{"compound": "Ta4HoC5", "space_group": "C2/m", "method": "PBE", "conventional cell volume (Z = 2) [Å³]": 237.4}
{"compound": "TaInSr2O6", "space_group": "P21/m", "method": "r2SCAN", "conventional cell volume (20 atoms) [Å³]": 269.6}
{"compound": "ScBiO4", "space_group": "Cmmm", "method": "HSE06", "conventional cell volume (12 atoms) [Å³]": 152.8}
{"compound": "Hf2Ta4SiGe3", "space_group": "Amm2", "method": "r2SCAN", "conventional cell volume [Å³]": 337.2, "number of formula units Z": 2, "volume per atom [Å³]": 16.86}